Compound & Symmetry & Functional & Mean separation ⟨d⟩ between selenium and its 2 closest neighbors [Å] & Mean separation ⟨d⟩ between tellurium and its 2 closest neighbors [Å] \\
\hline
Si2STeSe2 & Cm & r²SCAN+D3(BJ) & 2.284 & 2.494 \\